With r²SCAN, we obtain for Sn6InMg5 (Immm) a small-sphere absorption in water over the 400–700 nm range of 8.1 μm²/μm³ and a small-sphere absorption in water over the 700–1350 nm range of 2.0 μm²/μm³. Calculations on IrAg2O5 (C2/c) with HSE yield a calculated band gap of 0.0 eV. Calculations on Pu2C3-type La2C3(100) surface (outermost layer La2C, subsurface La2C) with r²SCAN yield a WF of 2.5 eV. With HSE, we obtain for InCrO4 (P-3m1) a crystal density of 3.766 g/cm^3, a mean NN distance of 1.774 angstrom, a lattice parameter a of 5.599 angstrom, a c-axis lattice parameter of 7.498 angstrom and a ⟨d_NN⟩ (Cr site, 4-fold coordination) of 1.630 angstrom.